Computed values

With r²SCAN, we obtain for orthorhombic Rh2AgZn3 [No. 65] a DOS(E_F) of 0.14 per eV per atom.

Calculations on tetragonal ZrNb2Al5 [No. 139] with r²SCAN yield a DOS(E_F) of 0.39 per eV per atom.

With r²SCAN, we obtain for monoclinic Ba2MgPd2 [No. 12] a DOS(E_F) of 0.49 per eV per atom.

Calculations on tetragonal Mg6InSn [No. 123] with r²SCAN yield a DOS(E_F) of 0.37 per eV per atom.

With r²SCAN, we obtain for cubic LaAg4Sn [No. 216] a DOS(E_F) of 0.45 per eV per atom.

With r²SCAN, we obtain for cubic Zr2MoCu [No. 225] a DOS(E_F) of 0.69 per eV per atom.

Calculations on cubic CoIrCuSi [No. 216] with r²SCAN yield a DOS(E_F) of 0.27 per eV per atom.

With r2SCAN+rVV10, we obtain for orthorhombic Rh3Au2Bi8 [No. 65] a DOS(E_F) of 0.53 per eV per atom.

Calculations on orthorhombic DyPdGa [No. 62] with r²SCAN yield a DOS(E_F) of 0.54 per eV per atom.

With r²SCAN, we obtain for PrPt2B2C [I4/mmm] a DOS(E_F) of 0.35 per eV per atom.

With r²SCAN, we obtain for orthorhombic ZrNbMo [No. 74] a DOS(E_F) of 0.92 per eV per atom.

With r2SCAN+rVV10, we obtain for MnCrTe3 [R-3] a DOS(E_F) of 0.28 per eV per atom.